According to HSE06 + spin-orbit coupling, the ZnTe–Zn0.8125Cd0.1875Te heterointerface, pseudomorphic on ZnTe(001) has a conduction band lineup (Zn0.8125Cd0.1875Te measured from ZnTe) of -0.155 eV, a valence band lineup (ZnTe measured from Zn0.8125Cd0.1875Te) of -0.040 eV, a computed band gap E_g of ZnTe of 1.989 eV and a computed band gap E_g of Zn0.8125Cd0.1875Te of 1.794 eV.